- hexagonal Ga3 N4 Y1 (space group #186): r2SCAN ρ_calc 5.69 g/cm^3, ΔE vs. competing phases 149 meV atom⁻¹, cohesive energy 4.80 eV/atom
- P6_3/mmc Zr(10-10)/P4_2/nmc HfO2(001) stack: r2SCAN+rVV10 shortest film–substrate distance 2.12 Å, interface dipole barrier -0.388 eV